| Crystal | Space group | Method | Maximum ρλ over the transport axes [×10⁻¹⁶ Ω m²] |
|---|---|---|---|
| tetragonal ScPd5Ga | P4/mmm | DFT (r2SCAN) | 16.1 |
| monoclinic Ca3AuGe3 | C2/m | DFT (r2SCAN) | 120 |